First-principles data

Task: estimate the r2SCAN result for TaNi2Rh [P4/mmm].
Answer: energy above the convex hull 2 meV/atom, cohesive energy per atom 6.12 eV/atom, density of states at the Fermi level 0.15 per eV per atom, γ<sub>band</sub> 1.44 mJ/(mol K²), density ρ 12.94 g/cc and formation energy with SOC -0.450 eV/atom

Q: What does r2SCAN give for rhombohedral Cs<sub>2</sub>TmZn<sub>3</sub>F<sub>12</sub> [R-3m]?
A: The energy above the convex hull is 11 meV/atom, the density of states at the Fermi level is 0.19 per eV per atom, the γ<sub>band</sub> is 8.3 mJ/(mol K²) and the density ρ is 4.83 g/cc.

Q: What does r2SCAN+U give for TmFe2O4 [C2/m, No. 12]?
A: The energy above the convex hull is 56 meV/atom, the density of states at the Fermi level is 0.15 per eV per atom, the γ<sub>band</sub> is 2.45 mJ/(mol K²), the density ρ is 6.64 g/cc and the net non-4f magnetic moment is 0.00 μB per formula unit.

Task: estimate the r2SCAN result for AlB2-type CaGa2 [P6/mmm].
Answer: energy above the convex hull 20 meV/atom, cohesive energy per atom 3.17 eV/atom, density of states at the Fermi level 0.45 per eV per atom, γ<sub>band</sub> 3.21 mJ/(mol K²) and density ρ 4.35 g/cc

Task: estimate the r2SCAN result for monoclinic Pt<sub>7</sub>Al<sub>3</sub> [C2/m].
Answer: energy above the convex hull 23 meV/atom, cohesive energy per atom 5.87 eV/atom, density of states at the Fermi level 0.37 per eV per atom, γ<sub>band</sub> 8.8 mJ/(mol K²), density ρ 16.34 g/cc and formation energy with SOC -0.779 eV/atom

Q: What does r2SCAN give for orthorhombic Y<sub>2</sub>GaGe [Amm2]?
A: The energy above the convex hull is 0.0 meV/atom, the cohesive energy per atom is 4.66 eV/atom, the density of states at the Fermi level is 0.35 per eV per atom, the γ<sub>band</sub> is 3.28 mJ/(mol K²) and the density ρ is 5.73 g/cc.

Task: estimate the r2SCAN result for orthorhombic Ti<sub>6</sub>MoRh<sub>5</sub> [Cmmm].
Answer: energy above the convex hull 8 meV/atom, cohesive energy per atom 5.83 eV/atom, density of states at the Fermi level 0.90 per eV per atom, γ<sub>band</sub> 25.3 mJ/(mol K²) and density ρ 8.39 g/cc

Task: estimate the r2SCAN result for rhombohedral Rh<sub>2</sub>Bi<sub>3</sub> [R-3c].
Answer: energy above the convex hull 66 meV/atom, cohesive energy per atom 3.69 eV/atom, density of states at the Fermi level 0.65 per eV per atom, γ<sub>band</sub> 7.65 mJ/(mol K²), density ρ 11.46 g/cc and formation energy with SOC -0.079 eV/atom

Task: estimate the r2SCAN result for monoclinic Y<sub>6</sub>AuSe<sub>5</sub> [C2/m].
Answer: energy above the convex hull 0.0 meV/atom, cohesive energy per atom 5.27 eV/atom, density of states at the Fermi level 0.31 per eV per atom, γ<sub>band</sub> 8.8 mJ/(mol K²), density ρ 6.35 g/cc and formation energy with SOC -1.886 eV/atom

Q: What does r2SCAN give for RhPd5Zn6 [Cmmm]?
A: The energy above the convex hull is 1 meV/atom, the cohesive energy per atom is 3.49 eV/atom, the density of states at the Fermi level is 0.27 per eV per atom, the γ<sub>band</sub> is 7.7 mJ/(mol K²) and the density ρ is 10.32 g/cc.

Task: estimate the r2SCAN+rVV10 result for Rb2BaTlAs2 [Pmc21].
Answer: energy above the convex hull 8 meV/atom, cohesive energy per atom 2.76 eV/atom, density of states at the Fermi level 0.27 per eV per atom, γ<sub>band</sub> 3.78 mJ/(mol K²), density ρ 5.38 g/cc and formation energy with SOC -0.707 eV/atom

Task: estimate the r2SCAN+U+rVV10 result for trigonal CsCu<sub>2</sub>NiCl<sub>8</sub> [P-3].
Answer: energy above the convex hull 110 meV/atom, density of states at the Fermi level 0.50 per eV per atom, γ<sub>band</sub> 14.0 mJ/(mol K²) and density ρ 3.48 g/cc

Task: estimate the r2SCAN+rVV10 result for tetragonal AgInAlSe<sub>4</sub> [I-4].
Answer: energy above the convex hull 104 meV/atom, cohesive energy per atom 3.45 eV/atom, density of states at the Fermi level 0.89 per eV per atom, γ<sub>band</sub> 14.70 mJ/(mol K²) and density ρ 5.14 g/cc

Q: What does r2SCAN give for tetragonal BaCoGa<sub>6</sub> [P4/mmm]?
A: The energy above the convex hull is 77 meV/atom, the cohesive energy per atom is 3.29 eV/atom, the density of states at the Fermi level is 0.32 per eV per atom, the γ<sub>band</sub> is 6.00 mJ/(mol K²) and the density ρ is 6.57 g/cc.

Q: What does r2SCAN give for hexagonal V<sub>2</sub>Co<sub>3</sub>Si [P6<sub>3</sub>/mmc]?
A: The energy above the convex hull is 71 meV/atom, the cohesive energy per atom is 4.99 eV/atom, the density of states at the Fermi level is 0.86 per eV per atom, the γ<sub>band</sub> is 12.18 mJ/(mol K²) and the density ρ is 7.33 g/cc.

Task: estimate the r2SCAN result for tetragonal Ni<sub>2</sub>IrPd [P4/mmm].
Answer: energy above the convex hull 55 meV/atom, cohesive energy per atom 5.10 eV/atom, density of states at the Fermi level 0.82 per eV per atom, γ<sub>band</sub> 7.72 mJ/(mol K²), density ρ 13.62 g/cc and formation energy with SOC 0.030 eV/atom

Task: estimate the r2SCAN result for monoclinic Y<sub>6</sub>ScIn<sub>2</sub> [C2/m].
Answer: energy above the convex hull 62 meV/atom, cohesive energy per atom 4.00 eV/atom, density of states at the Fermi level 0.59 per eV per atom, γ<sub>band</sub> 12.42 mJ/(mol K²) and density ρ 5.07 g/cc

Q: What does r2SCAN give for Zr3Ru2IrGa3 [P-62m]?
A: The energy above the convex hull is 64 meV/atom, the cohesive energy per atom is 5.76 eV/atom, the density of states at the Fermi level is 0.62 per eV per atom, the γ<sub>band</sub> is 13.23 mJ/(mol K²), the density ρ is 9.55 g/cc and the formation energy with SOC is -0.723 eV/atom.

Q: What does r2SCAN give for orthorhombic ScZr<sub>2</sub>Au<sub>3</sub> [Cmmm]?
A: The energy above the convex hull is 55 meV/atom, the cohesive energy per atom is 4.91 eV/atom, the density of states at the Fermi level is 0.63 per eV per atom, the γ<sub>band</sub> is 9.00 mJ/(mol K²), the density ρ is 11.41 g/cc and the formation energy with SOC is -0.669 eV/atom.

Q: What does r2SCAN give for tetragonal Sr<sub>2</sub>Cu<sub>4</sub>AlGe<sub>3</sub> [P-4m2]?
A: The energy above the convex hull is 88 meV/atom, the cohesive energy per atom is 3.80 eV/atom, the density of states at the Fermi level is 0.41 per eV per atom, the γ<sub>band</sub> is 9.6 mJ/(mol K²) and the density ρ is 6.10 g/cc.

Task: estimate the r2SCAN+rVV10 result for tetragonal SrCaMg<sub>2</sub>Bi<sub>4</sub> [I4mm].
Answer: energy above the convex hull 27 meV/atom, cohesive energy per atom 2.93 eV/atom, density of states at the Fermi level 0.22 per eV per atom, γ<sub>band</sub> 4.24 mJ/(mol K²), density ρ 6.90 g/cc and formation energy with SOC -0.668 eV/atom

Experiment gives TiAl (L1_0, P4/mmm) a cohesive energy of 4.51 eV per atom. Experiment gives TiAl (P4/mmm) a density of 3.9 g/cm³.
Q: What does r2SCAN give for orthorhombic titanium aluminide (TiAl) [Pnma]?
A: The energy above the convex hull is 23 meV/atom, the cohesive energy per atom is 4.56 eV/atom, the density of states at the Fermi level is 0.47 per eV per atom, the γ<sub>band</sub> is 2.20 mJ/(mol K²) and the density ρ is 3.86 g/cc.

Q: What does r2SCAN+rVV10 give for Y4Te5Se [C2/m]?
A: The energy above the convex hull is 96 meV/atom, the cohesive energy per atom is 4.93 eV/atom, the density of states at the Fermi level is 0.06 per eV per atom, the γ<sub>band</sub> is 1.4 mJ/(mol K²), the density ρ is 5.34 g/cc and the formation energy with SOC is -1.667 eV/atom.

Measurements on ScPd (Pm-3m) find a Sommerfeld coefficient of 3.68 mJ/(mol K²) (CsCl type).
Task: estimate the r2SCAN result for ScPd [Pm-3m].
Answer: energy above the convex hull 0.0 meV/atom, cohesive energy per atom 4.97 eV/atom, density of states at the Fermi level 0.60 per eV per atom, γ<sub>band</sub> 2.82 mJ/(mol K²) and density ρ 7.03 g/cc

Q: What does r2SCAN give for Y4CoGa3 [Pmm2]?
A: The energy above the convex hull is 69 meV/atom, the cohesive energy per atom is 4.26 eV/atom, the density of states at the Fermi level is 0.64 per eV per atom, the γ<sub>band</sub> is 12.08 mJ/(mol K²) and the density ρ is 5.59 g/cc.

Task: estimate the r2SCAN result for orthorhombic NbW<sub>5</sub> [Cmmm].
Answer: energy above the convex hull 0.0 meV/atom, cohesive energy per atom 7.76 eV/atom, density of states at the Fermi level 0.37 per eV per atom, γ<sub>band</sub> 5.22 mJ/(mol K²), density ρ 17.3 g/cc and formation energy with SOC -0.043 eV/atom

Task: estimate the r2SCAN result for rhombohedral Co<sub>3</sub>Cu [R-3m].
Answer: energy above the convex hull 71 meV/atom, cohesive energy per atom 4.45 eV/atom, density of states at the Fermi level 0.70 per eV per atom, γ<sub>band</sub> 6.60 mJ/(mol K²) and density ρ 9.11 g/cc

Q: What does r2SCAN give for TiPt9Al2 [P4/mmm]?
A: The energy above the convex hull is 0.0 meV/atom, the cohesive energy per atom is 6.06 eV/atom, the density of states at the Fermi level is 0.54 per eV per atom, the γ<sub>band</sub> is 15.2 mJ/(mol K²), the density ρ is 17.34 g/cc and the formation energy with SOC is -0.787 eV/atom.

In experiments on La4Ni3O10 (Fmmm), the density is 7.16 g/cm³ (powder, 298 K, from literature cell parameters, X-ray density).
Q: What does r2SCAN+U give for tetragonal Ruddlesden–Popper La4310 (La4Ni3O10)?
A: The energy above the convex hull is 12 meV/atom, the density of states at the Fermi level is 0.10 per eV per atom, the γ<sub>band</sub> is 4.1 mJ/(mol K²) and the density ρ is 7.17 g/cc.

Q: What does r2SCAN give for tetragonal ScMgRh<sub>2</sub> [P4/mmm]?
A: The energy above the convex hull is 0.0 meV/atom, the cohesive energy per atom is 4.99 eV/atom, the density of states at the Fermi level is 0.35 per eV per atom, the γ<sub>band</sub> is 3.28 mJ/(mol K²) and the density ρ is 7.34 g/cc.

Q: What does r2SCAN give for Y3Zn4Ge4 [Immm]?
A: The energy above the convex hull is 47 meV/atom, the cohesive energy per atom is 3.67 eV/atom, the density of states at the Fermi level is 0.25 per eV per atom, the γ<sub>band</sub> is 6.6 mJ/(mol K²) and the density ρ is 6.44 g/cc.

Task: estimate the r2SCAN result for tetragonal HfTaCu<sub>2</sub>Si<sub>4</sub> [P4mm].
Answer: energy above the convex hull 9 meV/atom, cohesive energy per atom 5.52 eV/atom, density of states at the Fermi level 0.15 per eV per atom, γ<sub>band</sub> 2.88 mJ/(mol K²), density ρ 8.61 g/cc and formation energy with SOC -0.421 eV/atom